Na$_{3}$Fe$_{2}$NiO$_{6}$ [C2/m] was studied in PBE+U, where its unit cell volume (24 atoms) equals 259.4 Å³.
Pb$_{2}$Sn$_{2}$HgSe$_{5}$ [Cm] was studied in DFT (PBEsol), where its unit cell volume equals 540.6 Å³, its number of atoms in the cell equals 20 and its volume per atom equals 27.03 Å³.